Simulation summary

formula & symmetry & method & result \\
\hline
K2Cd2Ge2O7 & C2221 & PBE0 & volume of the unit cell (52 atoms) 866.8 Å³ \\
BiAlS & Cmc2₁ & PBEsol & volume of the unit cell 321.8 Å³; number of formula units Z 4; volume per atom 26.82 Å³ \\